Simulation summary

Cs2AuCl (P4/mmm, #123)
functional: PBEsol
cell volume (Z = 1): 140.6 Å³

CeB3CN3 (P-62c, #190)
functional: PBE
cell volume: 147.4 Å³
number of atoms in the cell: 16

Ba2SO (Cc, #9)
functional: PBEsol
cell volume (32 atoms): 890.0 Å³

argutite (GeO2)
functional: r²SCAN
cell volume (Z = 2): 55.83 Å³

MgCdRh2Ge (Cm, #8)
functional: r²SCAN
cell volume: 172.3 Å³
number of formula units Z: 2

RbBeSb (P63/mmc, #194)
functional: r²SCAN
cell volume: 179.7 Å³
number of formula units Z: 2

CaIrO3 (Cmcm)
functional: PBE
cell volume (20 atoms): 232.6 Å³

C6H15N3O7 (P21, #4)
functional: PET-OMat-S+D3(BJ) (machine-learned potential)
cell volume (62 atoms): 535.6 Å³

HfSnS4 (C2/m, #12)
functional: vdW-DF-cx
cell volume: 268.4 Å³
number of atoms in the cell: 12
volume per atom: 22.37 Å³

C4H6N2OS (P212121, #19)
functional: r2SCAN+rVV10
cell volume: 552.7 Å³
number of atoms in the cell: 56

Hf4AlP (I422)
functional: MACE-MPA-0 (machine-learned potential)
cell volume: 227.6 Å³
number of atoms in the cell: 12
volume per atom: 18.97 Å³

LiBaSr3B3N6 (R-3m, #166)
functional: PET-MAD-S 1.6 (machine-learned potential)
cell volume (hexagonal axes, Z = 3): 639.5 Å³

WOCl3 (Imm2, #44)
functional: r2SCAN+D4
cell volume (20 atoms): 456.8 Å³

VCuO2 (P63/mmc, #194)
functional: TM
cell volume: 81.26 Å³
number of formula units Z: 2

SrHF (F-43m)
functional: PBEsol
cell volume: 192.3 Å³
number of formula units Z: 4

ZnHfO3 (R-3)
functional: PBEsol
cell volume (hexagonal axes): 343.3 Å³
number of formula units Z: 6